Q: What does r²SCAN give for YNiSb (F-43m)?
A: The heat capacity at constant volume (50 K) is 21.6 J/(mol K), the heat capacity at constant volume (100 K) is 51.0 J/(mol K), the heat capacity at constant volume (200 K) is 67.5 J/(mol K), the heat capacity at constant volume (298 K) is 71.4 J/(mol K), the heat capacity at constant volume (600 K) is 74.1 J/(mol K) and the heat capacity at constant volume (1000 K) is 74.4 J/(mol K).

Task: estimate the r²SCAN result for CoRuAlGe (F-43m).
Answer: energy above hull (E_hull) 98 meV/atom, atomisation energy per atom 4.97 eV atom⁻¹, DOS at EF 0.28 per eV per atom, γ_band 2.68 mJ/(mol K²) and crystallographic density Dx 8.62 g cm⁻³

When MnCoSn (Ni2In type, P63/mmc) is measured, the density is 9.17 g/cm³ (295 K, X-ray density, X-ray powder diffraction).
Q: What does r²SCAN give for MnCoSn (Pmmn)?
A: The energy above hull (E_hull) is 118 meV/atom, the atomisation energy per atom is 3.76 eV atom⁻¹, the DOS at EF is 0.37 per eV per atom, the γ_band is 2.61 mJ/(mol K²), the crystallographic density Dx is 8.31 g cm⁻³ and the formation enthalpy with spin-orbit coupling is -0.015 eV atom⁻¹.

Q: What does r²SCAN give for Mg4Pt3AuSb4 (P-43m)?
A: The average linear thermal expansion coefficient at 300 K is 12.07 ×10⁻⁶ K⁻¹, the mode-averaged Grüneisen parameter at T = 300 K is 1.852, the Cp(300 K) is 292.7 J/(mol K) and the S_298.15 is 439.7 J/(mol K).

Q: What does PBEsol+DMFT give for CoGe(001) surface (Pnma) (6.0 Å thick film)?
A: The Sommerfeld coefficient is 4.154 mJ/(mol K²).

Task: estimate the r²SCAN result for W5Ge3 (I4/mcm).
Answer: S_vib at 50 K 30.4 J/(mol K), S_vib at 100 K 99.2 J/(mol K), S_vib at 200 K 208.0 J/(mol K), S_vib at 298 K 281.6 J/(mol K), S_vib at 600 K 416.8 J/(mol K) and S_vib at 1000 K 517.6 J/(mol K)

Q: What does r²SCAN give for TbMoB4 (Pbam)?
A: The heat capacity at constant volume (50 K) is 10.2 J/(mol K), the heat capacity at constant volume (100 K) is 31.2 J/(mol K), the heat capacity at constant volume (200 K) is 69.6 J/(mol K), the heat capacity at constant volume (298 K) is 97.8 J/(mol K), the heat capacity at constant volume (600 K) is 132.0 J/(mol K) and the heat capacity at constant volume (1000 K) is 142.8 J/(mol K).

Task: estimate the r²SCAN result for Ba3Cu2O5 (Immm).
Answer: heat capacity at constant volume (50 K) 52 J/(mol K), heat capacity at constant volume (100 K) 123 J/(mol K), heat capacity at constant volume (200 K) 195 J/(mol K), heat capacity at constant volume (298 K) 221 J/(mol K), heat capacity at constant volume (600 K) 242 J/(mol K) and heat capacity at constant volume (1000 K) 247 J/(mol K)

Q: What does r²SCAN give for BaMg2Ge2 (P4/nmm)?
A: The energy above hull (E_hull) is 34 meV/atom, the atomisation energy per atom is 3.17 eV atom⁻¹, the DOS at EF is 0.25 per eV per atom, the γ_band is 2.95 mJ/(mol K²) and the crystallographic density Dx is 4.44 g cm⁻³.

Q: What does r²SCAN give for Ca2Pd3Al9 (C2/c)?
A: The energy above hull (E_hull) is 0.0 meV/atom, the atomisation energy per atom is 4.14 eV atom⁻¹, the DOS at EF is 0.17 per eV per atom, the γ_band is 5.5 mJ/(mol K²) and the crystallographic density Dx is 4.45 g cm⁻³.

Q: What does r²SCAN give for MnCoNiIn (F-43m)?
A: The energy above hull (E_hull) is 62 meV/atom, the atomisation energy per atom is 3.91 eV atom⁻¹, the DOS at EF is 0.32 per eV per atom, the γ_band is 3.00 mJ/(mol K²) and the crystallographic density Dx is 8.80 g cm⁻³.

Q: What does r²SCAN give for Hf2Ag (I4/mmm)?
A: The heat capacity at constant volume (50 K) is 35.1 J/(mol K), the heat capacity at constant volume (100 K) is 60.0 J/(mol K), the heat capacity at constant volume (200 K) is 70.5 J/(mol K), the heat capacity at constant volume (298 K) is 72.9 J/(mol K), the heat capacity at constant volume (600 K) is 74.4 J/(mol K) and the heat capacity at constant volume (1000 K) is 74.7 J/(mol K).